Calculated properties

DFT-r2SCAN run on HfBa2P2N6 (R-3m) finished: field gradient Vzz (Ba) = 12.6 ×10²¹ V/m², field gradient's asymmetry (Ba) = 0.00, quadrupole coupling size (Ba) = 71.8 MHz, highest NQR line (Ba) = 35.9 MHz, field gradient Vzz (Hf) = -3.03 ×10²¹ V/m², field gradient's asymmetry (Hf) = 0.00
DFT-r2SCAN run on PtCuAu2 (P4mm) finished: field gradient Vzz (Cu) = -0.13 ×10²¹ V/m², field gradient's asymmetry (Cu) = 0.00, quadrupole coupling size (Cu) = 0.710 MHz, highest NQR line (Cu) = 0.355 MHz
r2SCAN+U run on TiMnSr2O6 (P4/mmm), calculated at 300 K finished: frequency below which heat is carried (50%) = 148 cm-1, frequency below which heat is carried (90%) = 370 cm-1
vdW-DF3-opt2 run on CoTiSi (Pnma) finished: density of states within about 0.4 eV of the Fermi level = 0.762 states/eV per atom
DFT-r2SCAN run on SrPd5Sn3 (Cmcm) finished: calculated band gap = 0.00 eV
r2SCAN+rVV10 run on glassy Si20C65N15 (at.%, density 3.011 g/cm³) (remark: a learned potential made the glass) finished: Young's modulus = 355 GPa, mean coordination = 3.54, mean bond length = 1.641 Å, formation energy = 0.244 eV/atom, pressure = 6.8 GPa
DFT-r2SCAN run on Mg2SiO4 (Fd-3m), self-trapped hole finished: trapping energy = 0.84 eV, level above valence band = 2.26 eV, distortion energy = 1.42 eV, hopping barrier = 0.08 eV
r2SCAN+rVV10 run on C12H7Cl4NO2S (P-1) finished: energy above hull = 284 meV/atom, cohesive energy = 4.90 eV/atom, density = 1.74 g/cm³
DFT-r2SCAN run on Pd5HfSc2 (Pbam) finished: interband ε2 (3 eV) = 10, interband ε2 (5 eV) = 13
DFT-PBEsol run on NiAuAgIn2 (P3m1) finished: formation energy = -0.07 eV/atom
r2SCAN+rVV10 run on YbRbS2 (R-3m) finished: reflectance (450 nm) = 18 %, reflectance (550 nm) = 13 %, reflectance (633 nm) = 12 %, reflectance (650 nm) = 12 %
r2SCAN + spin-orbit coupling run on Rh12FeB6 (Im-3) finished: orbital moments (spins along a, Fe) = 0.054 μB, orbital moments (spins along a, Rh) = 0.014 μB
DFT-r2SCAN run on In2Mg3Ba (C2/m) finished: interband ε2 (0.5 eV) = 53, interband ε2 (0.75 eV) = 31, interband ε2 (1 eV) = 29, interband ε2 (1.25 eV) = 24, interband ε2 (1.5 eV) = 25, interband ε2 (2 eV) = 21
DFT-r2SCAN run on orthorhombic CaGeO3 perovskite, calculated at 600 K finished: median free path (heat carriers) = 13 nm, median speed (heat carriers) = 4.1 km/s, median lifetime (heat carriers) = 3.0 ps
r2SCAN+rVV10 run on RuBiLaO5 (P-1) finished: largest atomic moment = 0.78 μB, magnetisation = 0.00 T, lead of parallel spins over the best other order = -133 meV per magnetic atom
DFT-r2SCAN run on GaRh2LaGe (I4mm) finished: permittivity at 633 nm (ε1) = 0.73, permittivity at 633 nm (ε2) = 15
DFT-r2SCAN run on AgCu4Sr (Cmmm), neutral Cu monovacancy, copper-rich environment finished: formation energy = 0.63 eV
DFT-r2SCAN run on GaNiMnTi (F-43m) finished: mean spins with what they induce (Mn) = 3.49 μB
r2SCAN+rVV10 run on tetragonal NbPd3(001) grown on cubic Cu3NbSe4(110), fit 2 finished: shortest distance across = 2.46 Å, interface dipole = -0.659 eV
DFT-r2SCAN run on simple cubic BiBaO3 finished: density = 7.85 g/cm³, energy above competing phases = 27 meV/atom, cohesive energy = 4.54 eV/atom, states at Fermi level = 0.16 per eV per atom [experimental value: BiBaO3 (orthorhombic): density = 7.88 g/cm³]
r2SCAN+rVV10 run on hexagonal NaO(10-10) grown on rhombohedral CaCN2(01-12) finished: work of separation = 0.857 J/m², shortest distance across = 2.31 Å, interface dipole = -0.535 eV
DFT-r2SCAN run on TaWGeSi3 (P4mm) finished: resistivity times mean free path, ρλ (along c) = 59.70 10⁻¹⁶ Ω m²
SCAN+rVV10 run on TiLi2K2S4 (C222) finished: calculated smallest direct gap = 2.553 eV
PET-OMat-S (machine-learned potential) run on AlNiRuMg (F-43m) finished: bulk modulus = 145 GPa
AM05 run on Al3Fe2Mn (Cmmm) (remark: doubtful: it includes the strain energy of another functional's geometry) finished: formation energy = -0.25 eV/atom
DFT-HSE06 run on Ti2CTe2 (P-3m1) finished: calculated band gap = 0.00 eV
DFT-r2SCAN run on CrSc6O12 (R-3) finished: electron mass (in the ab plane) = 11 m_e, electron mass (along c) = 2.9 m_e
DFT-HSE06 run on Ta5C2Ge2Sn (R3m) finished: calculated band gap = 0.00 eV
DFT-r2SCAN run on KSbO3 (R-3) finished: formation energy = -1.78 eV/atom
r2SCAN+rVV10 run on RbPuBrCl3 (C2/m) finished: distance to the next valence band of its spin = 0.00 eV, distance to the valence top of the other spin = 1.75 eV
DFT (LDA) run on Ni2As (Fm-3m), (111) surface plane, slab thickness = 6.2 Å finished: work function = 4.60 eV
DSH run on Ga2MgSiO6 (I4/m) finished: calculated band gap = 2.68 eV